Simulation summary

Within r²SCAN+rVV10, Ti2Ni3As4 in P-6m2 is found to have an average volume per atom of 14.9 Å3/atom.
BaAgBi in P-6m2 was studied in r²SCAN+rVV10, where its plasma frequency ωp equals 0.81 eV, its square root of the mean-square Fermi velocity equals 6.22 ×10⁵ m/s, its λ × ρ0 equals 540 ×10⁻¹⁶ Ω m², its smallest intraband plasma frequency equals 0.35 eV, its Drude plasma energy (maximum over directions) equals 0.96 eV and its product of resistivity and electron mean free path along the most favourable axis equals 397 ×10⁻¹⁶ Ω m².